First-principles data

Within r2SCAN+rVV10, RbK2Sn2Br7 (Imm2, No. 44) is found to have a me*[100] of 0.12 m_e and an electron effective mass along [001] of 1.6 m_e.
Sr3InAs3 (Pnma) was studied in r2SCAN+rVV10, where its electron mass parallel to the b-axis equals 0.14 m_e, its me*[100] equals 0.51 m_e and its electron effective mass along [001] equals 2.8 m_e.